Simulation summary

Sr2HfSnO6 (Fm-3m) / r2SCAN meta-GGA / stiffness matrix element C11 338 GPa / stiffness matrix element C12 88.7 GPa / stiffness matrix element C44 89.2 GPa
G-phase Ta6Co16Ge7 / r2SCAN meta-GGA / stiffness matrix element C11 378 GPa / stiffness matrix element C12 142 GPa / stiffness matrix element C44 117 GPa
SrLaPd2Sb2 (P-3m1) / r2SCAN+rVV10 / stiffness matrix element C11 143 GPa / stiffness matrix element C12 92.2 GPa / stiffness matrix element C13 36.4 GPa / stiffness matrix element C33 88.0 GPa / stiffness matrix element C44 31.4 GPa / stiffness matrix element C14 -1.6 GPa
NbAsO4 (P-1) / r2SCAN+rVV10 / stiffness matrix element C11 210 GPa / stiffness matrix element C12 89.1 GPa / stiffness matrix element C13 13.7 GPa / stiffness matrix element C22 235 GPa / stiffness matrix element C23 12.2 GPa / stiffness matrix element C33 25.7 GPa
Y4SnAsSe2 (P2/m) / r2SCAN+rVV10 / stiffness matrix element C11 131 GPa / stiffness matrix element C12 38.0 GPa / stiffness matrix element C13 49.4 GPa / stiffness matrix element C22 130 GPa / stiffness matrix element C23 52.7 GPa / stiffness matrix element C33 121 GPa
La5PtSb2 (Pbam) / r2SCAN+rVV10 / stiffness matrix element C11 68.0 GPa / stiffness matrix element C12 32.2 GPa / stiffness matrix element C13 46.9 GPa / stiffness matrix element C22 89.9 GPa / stiffness matrix element C23 46.0 GPa / stiffness matrix element C33 94.8 GPa
Ca2Ag4InAl3 (P-4m2) / r2SCAN meta-GGA / stiffness matrix element C11 92.6 GPa / stiffness matrix element C12 38.5 GPa / stiffness matrix element C13 61.8 GPa / stiffness matrix element C33 94.2 GPa / stiffness matrix element C44 23.3 GPa / stiffness matrix element C66 22.6 GPa
CaZn2P2 (P-3m1) / r2SCAN meta-GGA / stiffness matrix element C11 161 GPa / stiffness matrix element C12 39.2 GPa / stiffness matrix element C13 34.7 GPa / stiffness matrix element C33 133 GPa / stiffness matrix element C44 40.6 GPa / stiffness matrix element C14 5.2 GPa
weberite-type Ag2NiCrF7 / r2SCAN+U / stiffness matrix element C44 31.9 GPa / stiffness matrix element C55 27.1 GPa / stiffness matrix element C66 35.5 GPa
TaMoSe4 (P-6m2) / r2SCAN+rVV10 / stiffness matrix element C11 174 GPa / stiffness matrix element C12 49.8 GPa / stiffness matrix element C13 9.8 GPa / stiffness matrix element C33 49.6 GPa / stiffness matrix element C44 11.7 GPa
Ca8Ag2Ga (C2/m) / r2SCAN meta-GGA / stiffness matrix element C46 2.8 GPa
Na6U2Mo4O21 (P-1) / r2SCAN meta-GGA / stiffness matrix element C45 -7.4 GPa / stiffness matrix element C46 -2.9 GPa / stiffness matrix element C56 2.3 GPa
Ba2GeTe5 (Cm) / r2SCAN+rVV10 / stiffness matrix element C46 -0.3 GPa
Sc2Mn2GeSiC (Cm) / r2SCAN meta-GGA / stiffness matrix element C44 96.3 GPa / stiffness matrix element C55 78.1 GPa / stiffness matrix element C66 66.1 GPa / stiffness matrix element C15 13.8 GPa / stiffness matrix element C25 -0.2 GPa / stiffness matrix element C35 0.9 GPa
W2TeSe3 (Pm) / r2SCAN+rVV10 / stiffness matrix element C11 200 GPa / stiffness matrix element C12 45.9 GPa / stiffness matrix element C13 16.1 GPa / stiffness matrix element C22 173 GPa / stiffness matrix element C23 15.8 GPa / stiffness matrix element C33 30.5 GPa
ZnSn4 (I4/mmm) / r2SCAN meta-GGA / stiffness matrix element C11 67.3 GPa / stiffness matrix element C12 47.2 GPa / stiffness matrix element C13 41.2 GPa / stiffness matrix element C33 79.4 GPa / stiffness matrix element C44 3.2 GPa / stiffness matrix element C66 30.0 GPa
C10H16N2S2 (C2/c) / r2SCAN+rVV10 / stiffness matrix element C11 32.5 GPa / stiffness matrix element C12 10.8 GPa / stiffness matrix element C13 10.4 GPa / stiffness matrix element C22 17.7 GPa / stiffness matrix element C23 12.0 GPa / stiffness matrix element C33 17.0 GPa
Sr2LuWO6 (C2/m) / r2SCAN+U / stiffness matrix element C11 257 GPa / stiffness matrix element C12 90.1 GPa / stiffness matrix element C13 121 GPa / stiffness matrix element C22 256 GPa / stiffness matrix element C23 104 GPa / stiffness matrix element C33 263 GPa
Sc2ZrAlC (P4/mmm) / r2SCAN meta-GGA / stiffness matrix element C11 253 GPa / stiffness matrix element C12 42.5 GPa / stiffness matrix element C13 45.8 GPa / stiffness matrix element C33 296 GPa / stiffness matrix element C44 87.2 GPa / stiffness matrix element C66 87.6 GPa
Sr2CaPtO6 (P2_1/c) / r2SCAN meta-GGA / stiffness matrix element C11 178 GPa / stiffness matrix element C12 109 GPa / stiffness matrix element C13 85.7 GPa / stiffness matrix element C22 174 GPa / stiffness matrix element C23 72.0 GPa / stiffness matrix element C33 220 GPa
SbB3O6 (C2) / r2SCAN meta-GGA / stiffness matrix element C44 21.5 GPa / stiffness matrix element C55 84.5 GPa / stiffness matrix element C66 79.4 GPa / stiffness matrix element C15 -53.5 GPa / stiffness matrix element C25 13.4 GPa / stiffness matrix element C35 -47.8 GPa
CsAlSbH (R3m) / r2SCAN+rVV10 / stiffness matrix element C11 60.9 GPa / stiffness matrix element C12 24.9 GPa / stiffness matrix element C13 12.3 GPa / stiffness matrix element C33 48.6 GPa / stiffness matrix element C44 17.2 GPa / stiffness matrix element C14 2.6 GPa
Cu4P3Se4 (P-1) / r2SCAN meta-GGA / stiffness matrix element C45 2.8 GPa / stiffness matrix element C46 -2.1 GPa / stiffness matrix element C56 -6.0 GPa
V2Se3 (P-1) / r2SCAN meta-GGA / stiffness matrix element C11 129 GPa / stiffness matrix element C12 42.7 GPa / stiffness matrix element C13 40.3 GPa / stiffness matrix element C22 125 GPa / stiffness matrix element C23 40.4 GPa / stiffness matrix element C33 107 GPa
SrBiCuS3 (P2_1/m) / r2SCAN meta-GGA / stiffness matrix element C11 79.0 GPa / stiffness matrix element C12 37.9 GPa / stiffness matrix element C13 40.4 GPa / stiffness matrix element C22 117 GPa / stiffness matrix element C23 27.0 GPa / stiffness matrix element C33 94.1 GPa
Ba2RhAs (P2_1/m) / r2SCAN+rVV10 / stiffness matrix element C46 0.2 GPa
Sc6ZnSb2 (P-62m) / r2SCAN meta-GGA / stiffness matrix element C11 136 GPa / stiffness matrix element C12 47.3 GPa / stiffness matrix element C13 49.4 GPa / stiffness matrix element C33 96.7 GPa / stiffness matrix element C44 48.0 GPa
Co3MnTe4 (P-43m) / r2SCAN+U and PBEsol+U / stiffness matrix element C11 43.4 GPa / stiffness matrix element C12 18.1 GPa / stiffness matrix element C44 19.6 GPa
Y3Mg4S8 (C2/m) / r2SCAN meta-GGA / stiffness matrix element C44 35.3 GPa / stiffness matrix element C55 37.4 GPa / stiffness matrix element C66 40.8 GPa / stiffness matrix element C15 1.8 GPa / stiffness matrix element C25 -0.8 GPa / stiffness matrix element C35 1.9 GPa
Al2GeTe (I-42d) / r2SCAN+rVV10 / stiffness matrix element C11 86.2 GPa / stiffness matrix element C12 42.8 GPa / stiffness matrix element C13 42.1 GPa / stiffness matrix element C33 89.8 GPa / stiffness matrix element C44 41.4 GPa / stiffness matrix element C66 42.1 GPa
TlThF5 (P2_1/c) / r2SCAN meta-GGA / stiffness matrix element C46 -7.6 GPa
Fe5CoAl6 (P2/m) / r2SCAN meta-GGA / stiffness matrix element C11 262 GPa / stiffness matrix element C12 97.4 GPa / stiffness matrix element C13 29.1 GPa / stiffness matrix element C22 143 GPa / stiffness matrix element C23 96.2 GPa / stiffness matrix element C33 266 GPa